PET-OMat-S (machine-learned potential) predicts that Mg2CdO3 [P4/nmm] has a unit cell volume of 135.0 Å³, a number of atoms in the cell of 12 and a volume per atom of 11.25 Å³. BEEF-vdW gives AlInTe₃ [Cmc2₁] a unit cell volume of 710.2 Å³, a number of formula units Z of 4 and a volume per atom of 35.51 Å³. DFT-r2SCAN predicts that PbAuO2 [P-1] has a unit cell volume (Z = 2) of 138.6 Å³. DFT-r2SCAN predicts that Ta₃O₄N [P6̄c2] has a unit cell volume (48 atoms) of 570.2 Å³ and a volume per atom of 11.88 Å³.